compound	space group	system	method	remark	result
Sr2ZnBiP	P21/m	Fe replacing Zn	HSE06 hybrid DFT	-	(0/1−) acceptor level above the valence band 0.76 eV; (0/1−) acceptor level below the conduction band 0.08 eV
Mg3HgO4	Cmmm	N replacing O, site multiplicity 4, Wyckoff letter h, frac. coords 0.22 0 0.5	HSE06 hybrid DFT	-	(1+/0) donor level above the valence band 0.60 eV; (1+/0) donor level below the conduction band 1.54 eV; (0/1−) acceptor level above the valence band 1.00 eV; (0/1−) acceptor level below the conduction band 1.14 eV
beta-gallium sesquioxide	-	C replacing O, site multiplicity 4, Wyckoff letter i, coordinates 0.5, 0, 0.76	r2SCAN with HSE06 band edges	further charges may be stable	(4+/3+) transition level above the valence band 1.48 eV; (4+/3+) transition level below the conduction band 2.70 eV; (3+/2+) triple donor level above the valence band 1.74 eV; (3+/2+) triple donor level below the conduction band 2.44 eV; (2+/1+) double donor level above the valence band 1.82 eV; (2+/1+) double donor level below the conduction band 2.36 eV
hexagonal yttrium indate	P63cm	O vacancy, on the 6c site with fractional coordinates (0.31, 0, 0.1)	r2SCAN with HSE06 band edges	further charges may be stable	(2+/1+) double donor level above the valence band 2.78 eV; (2+/1+) double donor level below the conduction band 0.78 eV; (1+/0) donor level above the valence band 2.86 eV; (1+/0) donor level below the conduction band 0.71 eV